Crystal  Space group  Functional  Colour parameter L*  CIELAB a*  CIELAB b* (+ yellow, − blue)  C*
La3Pd12Sn  P4/mmm  DFT (r2SCAN)  75  0.00  -2  2
Cu₂AuGa  Pmmn  DFT (r2SCAN)  82  8  8  11
Y₄ScRu₅  P4/mmm  DFT (r2SCAN)  71  -1  9  9
YSc₂PtAu₂In₃  Amm2  DFT (r2SCAN)  78  -3  8  9
Zr₆CuSe₂  P6̄2m  DFT (r2SCAN)  79  -1  3  3
Ba₂PdPtCu₆  R3̄m  DFT (r2SCAN)  79  6  5  7
Dy₄FeGa₁₂  Im3̄m  DFT (r2SCAN)  83  0.00  -1  1
Ca2TlN  Cmcm  DFT (r2SCAN)  70  7  6  9
Ba₂Pd₃Sn₄Ge  P4̄m2  DFT (r2SCAN)  78  4  12  13
Fe₇Co  Pmmm  DFT (r2SCAN)  77  1  2  2
La2Pt3AuSb4  P-4m2  DFT (r2SCAN)  78  -3  2  3
YPt4CuGa2  R-3m  DFT (r2SCAN)  82  2  7  8
YMn₄Ga₄Al₄  I4/mmm  DFT (r2SCAN)  74  1  -1  2
ZrNi₂P₂  I4/mmm  DFT (r2SCAN)  77  0.00  3  3
LaPdGa₃  I4̄m2  DFT (r2SCAN)  77  0.00  -2  2
NiZn₃  P6₃/mmc  DFT (r2SCAN)  70  19  -11  22
Hf₅BN₄  I4/m  DFT (r2SCAN)  70  17  21  28
Zr₃Cu₄Ge₆  I4/mmm  DFT (r2SCAN)  79  0.00  6  6
BaCaAu₄Sn₂  R3̄m  DFT (r2SCAN)  85  1  4  5
TaPdTe₅  Cmcm  r²SCAN+rVV10  74  1  7  7
Ba₂Ag₄ZnGa₃  P4̄m2  DFT (r2SCAN)  86  -3  3  4
Hf₄NiAuP₂  Pm  DFT (r2SCAN)  71  3  0.00  3
La4GeSbS2  P2/m  r²SCAN+rVV10  62  0.00  -4  4
Sc₂FeAu  P4/mmm  DFT (r2SCAN)  74  1  5  5